We ran r²SCAN+D4, at 0 K, by one route on Bi2Ge3Se6 (space group Cm) and found that its spontaneous electric polarisation (Ps) is 39.4 μC cm⁻².
When SrBi2HfO6 (space group R3) is calculated with r2SCAN, the spontaneous electric polarisation (Ps) is 106 μC cm⁻², the upper-bound estimate of the polarization reversal barrier Eb is 179 meV per atom, the upper bound to the double-well depth of the polar distortion is 12.0 meV per atom, the upper bound on the ideal switching field is 65.5 MV/cm and the total-energy difference E(nonpolar reference) − E(polar) is 12.0 meV per atom.
When BaCaMgSbAs (space group Cmc21) is calculated with r²SCAN+rVV10, the spontaneous electric polarisation (Ps) is 21.1 μC cm⁻², the upper-bound estimate of the polarization reversal barrier Eb is 50.0 meV per atom, the upper bound to the double-well depth of the polar distortion is 50.0 meV per atom, the upper bound on the ideal switching field is 19.9 MV/cm and the total-energy difference E(nonpolar reference) − E(polar) is 50.0 meV per atom.